Crystal, Space group, System, Functional, Result
ScNi4Zn, "F-43m, No. 216", (111) surface, RPBE, adsorption energy of CO by RPBE -1.89 eV; adsorption energy of COOH by RPBE -1.19 eV; adsorption energy of CO less that of COOH by RPBE -0.70 eV
FeCo4Ni7, P-1, "(001) surface, slab: large", RPBE, adsorption energy of CO by RPBE -1.42 eV